Calculations on a complex of a substitutional vanadium impurity at the silicon site and a substitutional germanium impurity at the silicon site in 4H-carborundum with r²SCAN yield a lowest energy found relative to the nearest pair (charge +1, 4.36 Å apart) of 0.01 eV.